HSE06 predicts that cubic LaPdP (lanthanum palladium phosphide) (space group #216) has a unit-cell volume of 272.9 Å³ and a number of formula units Z of 4. PBE gives trigonal GaTaCGe (space group #156) a conventional cell volume (8 atoms) of 140.0 Å³. r2SCAN gives tetragonal Na2SrSiO4 (space group #121) a volume of the conventional unit cell of 208.8 Å³ and a number of atoms in the cell of 16. r2SCAN gives monoclinic Hf4Ta5Si6N18 (space group #12) a volume of the conventional unit cell (66 atoms) of 722.0 Å³ and a volume per atom of 10.94 Å³. SevenNet-l3i5 (machine-learned potential) gives monoclinic MnB2 (manganese diboride) (space group #12) a volume of the unit cell (Z = 4) of 90.66 Å³. r2SCAN gives Bi3Al5O12 (space group Ia-3d) a unit cell volume (160 atoms) of 1846 Å³. PBEsol gives wurtzite-derived Mg2SbN3 (space group #36) a cell volume (Z = 4) of 325.5 Å³ and a volume per atom of 13.56 Å³. rVV10 gives orthorhombic ZrTa3Si2Ge2Te4 (space group #42) a unit-cell volume (48 atoms) of 1089 Å³. PBEsol predicts that monoclinic Cu3BiSe4 (copper bismuth selenide) (space group #12) has a cell volume (16 atoms) of 315.5 Å³. HSE06 gives rock-salt GaAs (space group Fm-3m) a cell volume V (Z = 4) of 151.2 Å³ and a volume per atom of 18.90 Å³. MACE-MPA-0+D3(BJ) (machine-learned potential) gives TiZrS3Se (space group Pm) a cell volume V of 127.9 Å³ and a number of formula units Z of 1. r2SCAN predicts that Co4Ni (space group Immm) has a volume of the unit cell of 106.9 Å³ and a number of atoms in the cell of 10. PET-OMAD-S (machine-learned potential) predicts that orthorhombic ZrTiSi2O8 (space group #71) has a unit cell volume of 232.5 Å³, a number of formula units Z of 2 and a volume per atom of 9.689 Å³. SevenNet-l3i5 (machine-learned potential) predicts that monoclinic Co-Cu-Ir-Al compound Co8CuIrAl10 (space group #10) has a unit-cell volume of 240.5 Å³ and a number of formula units Z of 1. HSE06 gives cubic RaF2 (radium fluoride) (space group #225) a volume of the conventional unit cell (12 atoms) of 262.2 Å³. r2SCAN gives rhombohedral MgScSe2 (magnesium scandium selenide) (space group #166) a cell volume V (hexagonal axes, 12 atoms) of 245.7 Å³ and a volume per atom of 20.48 Å³.